DFT results

monoclinic CaTiF5 (space group #15) by HISS => unit-cell volume (Z = 4) 419.6 Å³
orthorhombic PdAu2In6 (space group #71) by PET-MAD-S 1.6 (machine-learned potential) => unit cell volume 416.0 Å³, number of atoms in the cell 18
triclinic CaGdI5 (space group #1) by DFT (r2SCAN) => volume of the conventional unit cell (Z = 1) 407.1 Å³, volume per atom 58.15 Å³
Pd3Ni13 (space group P-6m2) by DFT (r2SCAN) => cell volume 183.9 Å³, number of atoms in the cell 16, volume per atom 11.49 Å³
Zn3Hg2S4Te (space group Imm2) by DFT-PBEsol => unit cell volume 463.5 Å³, number of formula units Z 2
tetragonal AgHg2InTe4 (space group #111) by r2SCAN+rVV10 => unit-cell volume 272.6 Å³, number of formula units Z 1, volume per atom 34.07 Å³
monoclinic Sc4Te3S4 (space group #12) by DFT (r2SCAN) => unit-cell volume 525.7 Å³, number of formula units Z 2, volume per atom 23.89 Å³
rhombohedral YSc2InN4 (space group #160) by PET-OMAD-S (machine-learned potential) => cell volume V (hexagonal axes) 294.2 Å³, number of atoms in the cell 24
tetragonal ScRhIrSi2 (space group #129) by DFT (r2SCAN) => volume of the conventional unit cell (10 atoms) 155.1 Å³
tetragonal TaWNi12Ga2 (space group #139) by SevenNet-0 (machine-learned potential) => cell volume (32 atoms) 376.5 Å³
CsCu6Ge2 (space group P4/mmm) by DFT (r2SCAN) => volume of the unit cell 169.7 Å³, number of atoms in the cell 9
SbICl2 (space group P-1) by r2SCAN+rVV10 => cell volume V 278.5 Å³, number of formula units Z 2
tetragonal LiBGeO4 (space group #82) by r2SCAN+D3(BJ) => unit cell volume (Z = 2) 137.9 Å³
A15 Nb3Sn by PET-OMat-S (machine-learned potential) => cell volume V (Z = 2) 151.4 Å³
monoclinic SbAs3 (space group #8) by r2SCAN+rVV10 => unit cell volume (8 atoms) 204.0 Å³, volume per atom 25.50 Å³
trigonal Ru2AgCu5 (space group #156) by PET-OMat-S (machine-learned potential) => volume of the conventional unit cell (Z = 1) 105.8 Å³, volume per atom 13.23 Å³
cubic SrSnNbTiO6 (space group #216) by DFT-PBE => conventional cell volume 513.9 Å³, number of formula units Z 4
CuInW2O8 (space group C2/c) by DFT-PBEsol => unit cell volume 552.7 Å³, number of formula units Z 4
cubic ScNi4Sb (space group #216) by DFT (LDA) => volume of the unit cell (24 atoms) 307.7 Å³
trigonal GaAlBN3 (space group #156) by SevenNet-l3i5 (machine-learned potential) => cell volume V 113.7 Å³, number of atoms in the cell 12, volume per atom 9.472 Å³
Ag2ZnSiS4 (space group Pc) by hybrid DFT (HSE06) => unit cell volume (16 atoms) 338.5 Å³, volume per atom 21.16 Å³
Li4Al3Ge3O12Br sodalite by DFT (r2SCAN) => unit cell volume 646.3 Å³, number of formula units Z 2
cubic Sr2CuWO6 (space group #225) by DFT (r2SCAN) => unit cell volume (40 atoms) 498.4 Å³
NaAg2YCl6 (space group R3) by DFT (r2SCAN) => conventional cell volume (hexagonal axes) 758.4 Å³, number of formula units Z 3